{"compound": "H3 K1 Rb2", "space_group": "Immm", "method": "r2SCAN+rVV10", "isochoric heat capacity CV at T = 50 K [J/(mol K)]": 51.6, "isochoric heat capacity CV at T = 100 K [J/(mol K)]": 69.0, "isochoric heat capacity CV at T = 200 K [J/(mol K)]": 93.6, "isochoric heat capacity CV at T = 298 K [J/(mol K)]": 114.0, "isochoric heat capacity CV at T = 600 K [J/(mol K)]": 138.0, "isochoric heat capacity CV at T = 1000 K [J/(mol K)]": 145.2}
{"compound": "SnFe3Ge2", "space_group": "P6/mmm", "system": "-1.5% uniaxial strain along [11-20]", "method": "PBEsol+DMFT", "electronic specific heat coefficient [mJ/(mol K²)]": 132.66}
{"compound": "Ba1 Ca1 Cu1 Ge2 Si1", "space_group": "Fmmm", "method": "r²SCAN", "energy above the convex hull [meV per atom]": 29, "atomisation energy per atom [eV atom⁻¹]": 3.97, "N(EF) [per eV per atom]": 0.16, "bare electronic specific heat coefficient γ [mJ/(mol K²)]": 2.28, "calculated density [g/cm^3]": 4.82}
{"compound": "YCu7O12", "space_group": "Im-3", "method": "r²SCAN", "isochoric heat capacity CV at T = 50 K [J/(mol K)]": 34, "isochoric heat capacity CV at T = 100 K [J/(mol K)]": 132, "isochoric heat capacity CV at T = 200 K [J/(mol K)]": 290, "isochoric heat capacity CV at T = 298 K [J/(mol K)]": 376, "isochoric heat capacity CV at T = 600 K [J/(mol K)]": 462, "isochoric heat capacity CV at T = 1000 K [J/(mol K)]": 484}
{"compound": "In1 Ru1 Sc1(10-10) surface", "space_group": "P-62m", "system": "4.4 Å thick", "method": "PBEsol+DMFT", "electronic specific heat coefficient [mJ/(mol K²)]": 4.872}
{"compound": "Mn3 Nb2 Rh1", "space_group": "P6_3/mmc", "method": "r²SCAN", "energy above the convex hull [meV per atom]": 20, "atomisation energy per atom [eV atom⁻¹]": 4.88, "N(EF) [per eV per atom]": 0.68, "bare electronic specific heat coefficient γ [mJ/(mol K²)]": 9.66, "calculated density [g/cm^3]": 8.43}
{"compound": "DyPdGa2", "space_group": "Cmcm", "method": "r²SCAN", "energy above the convex hull [meV per atom]": 0.0, "N(EF) [per eV per atom]": 0.38, "bare electronic specific heat coefficient γ [mJ/(mol K²)]": 3.60, "calculated density [g/cm^3]": 9.32}
{"compound": "β-Tb", "observed": "density = 7.82 g/cm³ (β, body-centered cubic, 1562 K); Tb (P63/mmc): Sommerfeld coefficient = 4.3 mJ/(mol K²)", "method": "r²SCAN", "N(EF) [per eV per atom]": 2.19, "bare electronic specific heat coefficient γ [mJ/(mol K²)]": 5.17, "calculated density [g/cm^3]": 8.13}
{"compound": "Co1 Cu8 Ir1 Nb2", "space_group": "P-4m2", "system": "lattice fixed to that of Nb2CoIrNi8", "method": "PBEsol+DMFT", "electronic specific heat coefficient [mJ/(mol K²)]": 7.19}
{"compound": "ordered Mg0.25Cd0.75As2", "space_group": "C222", "method": "PBEsol", "direction-averaged CLTE at 300 K [10⁻⁶/K]": 7.188, "macroscopic Grüneisen parameter at 300 K": 0.573, "isobaric heat capacity Cp at T = 300 K [J/(mol K)]": 71.28, "entropy S at T = 298.15 K [J/(mol K)]": 114.90}
{"compound": "Br1 Cu1 O2 Sr2", "space_group": "R-3m", "method": "PET-OMAD-S (machine-learned potential)", "lowest zone-center optical phonon frequency (negative if imaginary) [cm-1]": 56.35, "direction-averaged CLTE at 300 K [10⁻⁶/K]": 13.55, "macroscopic Grüneisen parameter at 300 K": 1.258, "isobaric heat capacity Cp at T = 300 K [J/(mol K)]": 134.40, "entropy S at T = 298.15 K [J/(mol K)]": 194.58}
{"compound": "CaFe2Al3", "space_group": "P4/mmm", "method": "PBEsol+DMFT", "electronic specific heat coefficient [mJ/(mol K²)]": 63.72}